Computed values

SrSm3Mn4O12 (space group Pm)
functional: r2SCAN
bulk modulus B0: 186 GPa

PdNi4Ca2As3 (space group P-4m2, No. 115)
functional: r2SCAN
bulk modulus B0: 116 GPa

ZnPd2Mg7 (space group P3m1, No. 156)
functional: r2SCAN
bulk modulus B0: 55 GPa

AuSr2P (space group R-3m, No. 166)
functional: PBEsol
bulk modulus B0: 35 GPa

GaYS3 (space group Cmcm, No. 63)
functional: r²SCAN+rVV10
bulk modulus B0: 77 GPa

AuAg2PdMg4 (space group R-3m, No. 166)
functional: r2SCAN
bulk modulus B0: 84 GPa

Ga2CoHf6 (space group P-62m, No. 189)
functional: r2SCAN
bulk modulus B0: 127 GPa

Mg2Pu (space group Fd-3m, No. 227)
functional: LDA
bulk modulus B0: 42 GPa

Zn3MgSr (space group P42/mmc, No. 131)
functional: r2SCAN
bulk modulus B0: 47 GPa

Pt3CoO6 (space group Cmmm, No. 65)
functional: r²SCAN+U
bulk modulus B0: 221 GPa

Co2BaS3 (space group Cmcm, No. 63)
functional: r2SCAN
bulk modulus B0: 38 GPa

Ru7Co (space group Fm-3m)
functional: HSE06
bulk modulus B0: 346 GPa

GeO (space group P212121)
functional: r2SCAN
bulk modulus B0: 30 GPa

C12H38B4N2O6 (space group P-1, No. 2)
functional: r²SCAN+rVV10
bulk modulus B0: 11 GPa

MnCuSr3O6 (space group C2/c, No. 15)
functional: r²SCAN+U
bulk modulus B0: 112 GPa

BaNiGe (space group Pnma)
functional: r2SCAN
bulk modulus B0: 46 GPa